Calculated properties

| Crystal | Space group | Theory | Result |
|---|---|---|---|
| Li₂GeO₃ | #36 | r²SCAN | piezoelectric d coefficient for hydrostatic loading 1.3 pC/N; lowest principal piezoelectric d coefficient (E ∥ polar axis) -5.7 pC/N; maximum shear piezoelectric coefficient 13.7 pC/N; maximum thickness-shear electromechanical coupling coefficient k² 11.5 % |
| Ba₃Ga₃Ge₂TaO₁₄ | #150 | r²SCAN | piezoelectric d coefficient for hydrostatic loading 0.0 pC/N; maximum shear piezoelectric coefficient 11.0 pC/N; maximum thickness-shear electromechanical coupling coefficient k² 4.3 % |